Task: estimate the r²SCAN+rVV10 result for NbVSe4 (space group P-6m2).
Answer: interband ε2 (0.5 eV) 3.1, interband ε2 (0.75 eV) 2.7, interband ε2 (1 eV) 6.6, interband ε2 (1.25 eV) 6.1, interband ε2 (1.5 eV) 6.3 and interband ε2 (2 eV) 9.6

Q: What does r2SCAN meta-GGA give for RbBa(NH2)3 (space group C2/c)?
A: The mean electron effective mass is 0.47 electron masses.